First-principles data

At the HSE06 level, AlPr7Br12 (R-3) (remark: 4f levels left out) shows a calculated band gap of 0.00 eV.
According to HSE06, cubic FeS2 has a calculated band gap of 2.23 eV.
At the r2SCAN level, Ru3NbTi4 (Pmmm) shows a calculated band gap of 0.00 eV.
According to HSE06, KVO5P (P212121) has a calculated band gap of 4.46 eV.
At the HSE06 level, NiNb2Te2Se4 (C2/m) shows a calculated band gap of 0.00 eV.
According to HSE06, KBeCmF6 (P21/m) has a calculated band gap of 7.52 eV.
According to HSE06, PuTlTe2 (R-3m) has a calculated band gap of 1.23 eV.
According to r2SCAN, Al2Pd6Ca3 (Im-3m) has a calculated band gap of 0.00 eV.